Simulation summary

Calculations on Ba2CaBiO5 (Cmc21) with DFT (r2SCAN) yield an imaginary part of the interband dielectric function at 3 eV of 0.73 and an imaginary part of the interband dielectric function at 5 eV of 2.7.
Calculations on In₅As₃Se₃ (Cm) with DFT (r2SCAN) yield a formation energy from the elements of -0.5 eV atom⁻¹.
Calculations on ZnCa₂As₂ (Ibam) with DFT (r2SCAN) yield a rigidity modulus of 28.2 GPa, an elastic modulus of 72.5 GPa, a Poisson's ratio of 0.28, a ρ of 4.14 g/cm³, a B of 55.8 GPa and a universal anisotropy index A^U of 0.66.
With GLLB-SC, we obtain for MgCa₂Te₃ (P3̄m1) a directionally averaged hole effective mass (harmonic mean) of 0.423 m₀.
Calculations on MnIr(112) on a BaO(100) substrate with r2SCAN+rVV10 (remark: this method failed a lab check: work of separation) yield a work of separation W_sep of 1.55 J/m².
Calculations on NiK₂IO₆ (C2/m) with r2SCAN shifted to the HSE06 gap yield a refractive index n (λ → ∞) of 1.84, a high-frequency dielectric constant of 3.37, a refractive index n (λ = 589 nm) of 1.90, a birefringence Δn at long wavelengths of 0.326, a Δn(589 nm) of 0.389 and an Abbe number (νd) of 17.
With r2SCAN + SOC, we obtain for free holes in disodium cyanamide (C2/m) a (PF/τ)_max (300 K) of 24 ×10¹⁰ W/(m K² s), a (PF/τ)_max (600 K) of 45 ×10¹⁰ W/(m K² s) and a (PF/τ)_max (900 K) of 54 ×10¹⁰ W/(m K² s).
Calculations on Nb₃Ba₂TlO₁₀ (P4/mmm) with DFT (r2SCAN) yield a distance between the nearest niobium and oxygen atoms of 1.76 Å, a distance between the nearest barium and oxygen atoms of 2.77 Å and a distance between the nearest thallium and oxygen atoms of 3.15 Å.
With DFT (r2SCAN), we obtain for Ga₃PtScY₂Ge₂ (Amm2) an yttrium 4d density of states at the Fermi energy per eV per yttrium atom of 0.63, a scandium 3d density of states at the Fermi energy per eV per scandium atom of 0.75, a platinum 5d density of states at the Fermi energy per eV per platinum atom of 0.36, a gallium 4s density of states at the Fermi energy per eV per gallium atom of 0.10, a gallium 4p density of states at the Fermi energy per eV per gallium atom of 0.27 and a germanium 4s density of states at the Fermi energy per eV per germanium atom of 0.059.
With r2SCAN+rVV10 with HSE06 band edges, we obtain for the Mg_Ga defect in Ga₄HgSb₄Te (R3m) (3a site at x = 0, y = 0, z = 0.2, growth conditions giving the lowest defect formation energy) a formation energy with the Fermi level at midgap of 1.17 eV.
With r2SCAN+U+rVV10, we obtain for Sn₂Mn₂O₅ (Cmcm) a magnetic moment per atom of 0.0 Bohr magnetons per atom.
With r2SCAN + SOC, we obtain for electrons in LaAsS (Pnma) (remark: The undoped crystal's own electrons and holes change the coefficient by 10 μV/K or more up to 10¹⁸ per cm³ at 300 K, up to 10¹⁹ at 600 K and up to 10²⁰ at 900 K, and the second set's often at heavier doping and lower temperature too. Those values hang on the gap, and on giving electrons and holes the same relaxation time. r2SCAN usually makes a gap too narrow. HSE06 gives these bands a gap of 0.10 eV) a Seebeck coefficient S at T = 300 K and doping concentration 1e+18 cm⁻³ of -119 μV/K, a Seebeck coefficient S at T = 300 K and doping concentration 1e+19 cm⁻³ of -153 μV/K and a Seebeck coefficient S at T = 300 K and doping concentration 1e+20 cm⁻³ of -41 μV/K.
With DFT (r2SCAN), we obtain for MgCaSr (Pnma) a ηQ(Mg) of 0.98, a magnitude of the Mg quadrupole coupling constant of 0.538 MHz and a highest Mg NQR frequency of 0.143 MHz.
Calculations on Y₅Ge₃S (P6₃/mcm) with DFT (r2SCAN) yield a Bader volume averaged over Y sites of 16.7 Å^3, a Bader volume averaged over Ge sites of 34.9 Å^3 and a Bader volume averaged over S sites of 23.2 Å^3.
Calculations on Ni₉Zr₂Sc (P4/mmm) with DFT (r2SCAN) yield a Sc 3d electron count per atom (filled states) of 2.1, an occupied Sc 3d band center relative to the Fermi level of -2.45 eV, a Zr 4d electron count per atom (filled states) of 3.3, an occupied Zr 4d band center relative to the Fermi level of -3.03 eV, a Ni 3d electron count per atom (filled states) of 8.9 and an occupied Ni 3d band center relative to the Fermi level of -1.81 eV.
With PBEsol+DMFT, we obtain for the Au_Fe defect in Co₃FeSc₂ (R3̄m) (1 out of 4) a largest long-lived d-shell local moment in the paramagnetic state of 1.172 Bohr magnetons and a highest instantaneous on-site magnetic moment of the d electrons of 2.090 Bohr magnetons.